Computed values

r²SCAN+D3(BJ) predicts that trigonal F2GeO6P2 (space group P-3) (in the TiP2O6F2 lattice) has an electron effective mass of 0.81 m_e.

r²SCAN+rVV10 gives rhombohedral AuSbSe2 (space group R-3m) an electron effective mass of 0.24 m_e.